When Ag2CuRhF6 (P2_1/c) is calculated with r2SCAN meta-GGA, the elastic constant (C11) is 113 GPa, the elastic constant (C12) is 85.6 GPa, the elastic constant (C13) is 89.5 GPa, the elastic constant (C22) is 97.6 GPa, the elastic constant (C23) is 78.1 GPa and the elastic constant (C33) is 110 GPa. We ran r2SCAN meta-GGA on Ba3Pd3In (100) (Cmcm) (top layer Ba3Pd3In, then Ba3Pd3In) and found that its work function is 2.51 eV. We ran HSE06 hybrid DFT on Y4N2Se2S (C2/m) and found that its computed band gap is 2.38 eV. When Rh3BiTe (Pmc2_1) is calculated with r2SCAN meta-GGA, the unscreened plasma energy of free electrons is 2.88 eV, the least unscreened plasma energy over polarisations is 1.65 eV, the lowest plasmon is 19.57 eV, the plasmonic quality −ε1/ε2 at 633 nm is 0.04, the sunlight absorbed by an opaque piece is 43 % and the daylight through a 10 nm film is 21 %. When vanadium(V) oxide (P4/n) is calculated with r2SCAN+U, the electronic permittivity is 5.31, the lowest optical vibration is 99 cm⁻¹, the highest vibration at Γ, with the longitudinal shift is 1070 cm⁻¹, the largest principal refractive index is 2.45 and the largest principal Born charge of V is 7.99 e. Experimentally, V2O5 (Pmmn) has an electronic permittivity of 4. We ran r2SCAN+rVV10 on F-43m GaN(111)A on F-43m SiC(111)B, fit 3 and found that its work of separation is 7.27 J/m² and its shortest distance across is 1.88 Å. When Ti5Ru (P4/mmm) is calculated with DFT (PBEsol), the formation energy is -0.22 eV per atom. We ran DFT-LDA on ordered LaPtSb0.25P0.75 (Imm2) (remark: doubtful: it includes the strain energy of another functional's geometry) and found that its formation energy is -1.32 eV per atom. We ran r2SCAN meta-GGA on a MgAg contact on CdZnTe2(001) and found that its interface energy is 0.11 J/m². We ran r2SCAN meta-GGA on Ti4ZnGaN2 (P-6m2) and found that its bulk modulus is 162 GPa. We ran rev-vdW-DF2 on MoSn2S4Se2 (C2/m) and found that its volume is 22.5 Å³ per atom. We ran r2SCAN meta-GGA on YMgPt (Pnma) and found that its colour CIELAB (L*) is 82, its colour CIELAB (a*) is -3, its colour CIELAB (b*) is 7 and its colour CIELAB (C*) is 8.